Q: What does HSE06 give for MgGeN₂ (I4̄2d, #122)?
A: The volume of the conventional unit cell is 186.5 Å³ and the number of formula units Z is 4.

Task: estimate the r²SCAN result for Co₂VTaGe₂ (Pm, #6).
Answer: volume of the conventional unit cell 346.1 Å³ and number of formula units Z 4